First-principles data

crystal & symmetry & system & method & remark & net magnetic moment μ [Bohr magnetons per atom] & measured \\
\hline
AlCdSbTe & Cc, #9 & - & r2SCAN+rVV10 & - & 0.00 & - \\
Ag2AlBSe4 & I-4 & - & r2SCAN meta-GGA & - & 0.00 & - \\
AuBa₂Sb & Fm3̄m, #225 & - & r2SCAN+rVV10 & - & 0.00 & - \\
La₁₁Ba & P3̄m1, #164 & - & r2SCAN+rVV10 & the magnetic order is undecided & 0.01 & - \\
Co2Ni2GeSi & P4mm & - & WC & - & 0.12 & - \\
RuF₂Cl₂ & Cmmm, #65 & lattice parameters set to RuF₂Br₂ values & HSE06 hybrid DFT & - & 0.40 & - \\
Ag₂SiS₃ & P2₁/c, #14 & - & r2SCAN+rVV10 & - & 0.00 & - \\
Cd4MnS4Se & I-4 & spins alternating (110) planes & r2SCAN meta-GGA & - & 0.00 & - \\
Th3Pt & Cmcm & - & r2SCAN meta-GGA & - & 0.00 & - \\
L10 NiFe & P4/mmm & +1.2% shear strain between [001] and [100] & TPSS & - & 1.63 & unstrained Fe0.5Ni0.5 (alloy, Fm-3m): saturation moment per atom = 1.56 μB (single crystal, 300 K, disordered, volume magnetization) \\
K2VMnF6 & Fm-3m & - & r2SCAN meta-GGA & - & 0.20 & - \\
Ag₂KCs₃F₉ & P3̄m1, #164 & - & r2SCAN meta-GGA & - & 0.00 & - \\